First-principles data

crystal; space group; system; method; remark; result
(1 1 0)-oriented Pb2Ti3O8 surface; C2/m; 5.3 Å thin film; LDA+U; doubtful: it includes the strain energy of another functional's geometry; γ_surf 0.90 J/m²
C8H8N2O; P-1; -; r²SCAN+rVV10; -; formation enthalpy -0.15 eV per atom